First-principles data

When InPO₂S₂ (P1) is calculated with DFT (PBEsol), the cell volume V is 126.4 Å³ and the number of atoms in the cell is 6. We ran DFT (r2SCAN) on Ta₄PdCu (P4/mmm) and found that its cell volume V is 98.61 Å³ and its number of atoms in the cell is 6. When Pt₃Ni₂CuAl₆ (Cmmm) is calculated with DFT (PBEsol), the cell volume V is 319.9 Å³ and the number of atoms in the cell is 24. We ran TM on Zr₂AuAg (P4mm) and found that its cell volume V (Z = 1) is 78.36 Å³. We ran rev-vdW-DF2 on Y3Pt2Ga (P4/mmm) and found that its cell volume V is 130.4 Å³, its number of formula units Z is 1 and its volume per atom is 21.73 Å³. When Ba₅Mg (P4/mmm) is calculated with HISS, the cell volume V (6 atoms) is 361.8 Å³ and the volume per atom is 60.30 Å³. When bismuth oxyfluoride (BiOF) (R3̄m) is calculated with HISS, the cell volume V (hexagonal axes) is 277.6 Å³, the number of formula units Z is 6 and the volume per atom is 15.42 Å³. We ran DFT (PBEsol) on eta′-Cu₆Sn₅ and found that its cell volume V is 764.0 Å³, its number of formula units Z is 4 and its volume per atom is 17.36 Å³. We ran r2SCAN+D3(BJ)-ATM on NbAl (Fd3̄m) and found that its cell volume V is 264.1 Å³, its number of formula units Z is 8 and its volume per atom is 16.51 Å³. When MnO(OH)·H₂O (P2₁) is calculated with r2SCAN+rVV10, the cell volume V (Z = 2) is 104.7 Å³. We ran DFT (r2SCAN) on Co₂FeIn (Immm) and found that its cell volume V (Z = 2) is 104.9 Å³ and its volume per atom is 13.11 Å³. We ran MACE-MPA-0 (machine-learned potential) on V₂Os (P3̄m1) and found that its cell volume V is 41.21 Å³ and its number of atoms in the cell is 3. When Rb₄Ge(P₂Se₆)₂ (Pca2₁) is calculated with r2SCAN+D3, the cell volume V (Z = 4) is 2512 Å³. We ran MACE-MPA-0 (machine-learned potential) on Li₃GaIn₂O₆ (C2/m) and found that its cell volume V (Z = 2) is 255.6 Å³. When GdCoPbSi2 (C2) is calculated with PET-OMat-S (machine-learned potential), the cell volume V (Z = 2) is 194.3 Å³ and the volume per atom is 19.43 Å³. When GdCuGe (P63/mmc) is calculated with DFT (r2SCAN), the cell volume V is 117.4 Å³ and the number of formula units Z is 2.